{"compound": "LuKO2", "space_group": "P6_3/mmc, #194", "method": "PBE", "unit-cell volume [Å³]": 125.3, "number of formula units Z": 2, "volume per atom [Å³]": 15.66}
{"compound": "Ag5Ti", "space_group": "Cmmm, #65", "method": "r²SCAN", "unit-cell volume [Å³]": 208.2, "number of atoms in the cell": 12}
{"compound": "Ta2Rb3AsS11", "space_group": "Cc, #9", "method": "rev-vdW-DF2", "unit-cell volume [Å³]": 1758, "number of atoms in the cell": 68, "volume per atom [Å³]": 25.86}
{"compound": "Tl2Ag2NpS4", "space_group": "C2/m", "method": "r²SCAN", "unit-cell volume (Z = 2) [Å³]": 440.8, "volume per atom [Å³]": 24.49}